Computed values

Compound & Symmetry & Method & Result \\
\hline
magnesium manganese selenide (MgMnSe$_{2}$) & No. 166 & DFT (r2SCAN) & electrons per atom (filled shells, Mn 3d) 5.3; band centre from the valence band top (filled shells, Mn 3d) -2.97 eV; electrons per atom (filled shells, Se 4p) 5.3; band centre from the valence band top (filled shells, Se 4p) -2.78 eV \\
intermetallic LaRuZn$_{2}$ & No. 15 & DFT (r2SCAN) & electrons per atom (filled shells, La 5d) 2.5; band centre from the Fermi level (filled shells, La 5d) -2.36 eV; electrons per atom (filled shells, La 4f) 0.3; band centre from the Fermi level (filled shells, La 4f) -1.54 eV; electrons per atom (filled shells, Ru 4d) 7.6; band centre from the Fermi level (filled shells, Ru 4d) -2.00 eV \\
Na$_{3}$ScSi$_{2}$O$_{7}$ & No. 62 & DFT (r2SCAN) & electrons per atom (filled shells, Sc 3d) 1.2; band centre from the valence band top (filled shells, Sc 3d) -2.78 eV; electrons per atom (filled shells, Si 3p) 0.9; band centre from the valence band top (filled shells, Si 3p) -3.81 eV; electrons per atom (filled shells, O 2p) 5.2; band centre from the valence band top (filled shells, O 2p) -2.22 eV \\
Zr6RuN4 & Cmcm & DFT (r2SCAN) & electrons per atom (filled shells, Zr 4d) 2.6; band centre from the Fermi level (filled shells, Zr 4d) -3.17 eV; electrons per atom (filled shells, Ru 4d) 7.3; band centre from the Fermi level (filled shells, Ru 4d) -2.58 eV; electrons per atom (filled shells, N 2p) 4.1; band centre from the Fermi level (filled shells, N 2p) -5.10 eV \\
C$_{5}$H$_{12}$CdCl$_{3}$N & No. 9 & r2SCAN+rVV10 & electrons per atom (filled shells, C 2p) 3.1; band centre from the valence band top (filled shells, C 2p) -3.41 eV; electrons per atom (filled shells, Cl 3p) 5.7; band centre from the valence band top (filled shells, Cl 3p) -1.04 eV \\
nickel aluminum tin arsenide (Ni$_{7}$AlSn$_{2}$As$_{2}$) & No. 139 & DFT (r2SCAN) & electrons per atom (filled shells, Ni 3d) 8.9; band centre from the Fermi level (filled shells, Ni 3d) -1.94 eV; electrons per atom (filled shells, Al 3p) 2.5; band centre from the Fermi level (filled shells, Al 3p) -3.99 eV; electrons per atom (filled shells, Sn 5s) 1.6; band centre from the Fermi level (filled shells, Sn 5s) -7.18 eV \\
strontium silver antimonide (Sr$_{3}$Ag$_{6}$Sb$_{5}$) & No. 59 & r2SCAN+rVV10 & electrons per atom (filled shells, Ag 4d) 9.8; band centre from the Fermi level (filled shells, Ag 4d) -4.99 eV; electrons per atom (filled shells, Sb 5s) 1.8; band centre from the Fermi level (filled shells, Sb 5s) -9.39 eV; electrons per atom (filled shells, Sb 5p) 4.2; band centre from the Fermi level (filled shells, Sb 5p) -2.56 eV \\
intermetallic ScVCu$_{4}$Zn$_{2}$ & No. 123 & DFT (r2SCAN) & electrons per atom (filled shells, Zn 3d) 10; band centre from the Fermi level (filled shells, Zn 3d) -7.45 eV \\
manganese nickel phosphide (MnNiP$_{2}$) & No. 31 & DFT (r2SCAN) & electrons per atom (filled shells, Mn 3d) 5.9; band centre from the Fermi level (filled shells, Mn 3d) -2.68 eV; electrons per atom (filled shells, Ni 3d) 8.8; band centre from the Fermi level (filled shells, Ni 3d) -2.94 eV; electrons per atom (filled shells, P 3p) 3.7; band centre from the Fermi level (filled shells, P 3p) -4.93 eV \\
C$_{10}$H$_{6}$N$_{2}$O$_{4}$Se$_{2}$ & No. 14 & r2SCAN+rVV10 & electrons per atom (filled shells, C 2p) 2.3; band centre from the valence band top (filled shells, C 2p) -6.11 eV; electrons per atom (filled shells, H 1s) 0.6; band centre from the valence band top (filled shells, H 1s) -5.77 eV; electrons per atom (filled shells, O 2p) 4.6; band centre from the valence band top (filled shells, O 2p) -4.35 eV \\
Rb2Ta3S6 & Cmc21 & DFT (r2SCAN) & electrons per atom (filled shells, Rb 4p) 6.0; band centre from the Fermi level (filled shells, Rb 4p) -12.40 eV; electrons per atom (filled shells, Ta 5d) 3.9; electrons per atom (filled shells, S 3p) 4.6; band centre from the Fermi level (filled shells, S 3p) -3.95 eV \\
PSeS3 & P21/c & r2SCAN+rVV10 & electrons per atom (filled shells, P 3p) 2.9; electrons per atom (filled shells, Se 4p) 3.9; band centre from the valence band top (filled shells, Se 4p) -3.37 eV; electrons per atom (filled shells, S 3p) 4.4; band centre from the valence band top (filled shells, S 3p) -2.92 eV \\